DFT results

In₂NSc₆ (Fm3̄m, cubic) was studied in r2SCAN+rVV10, where its volume of the conventional unit cell (Z = 4) equals 723.2 Å³.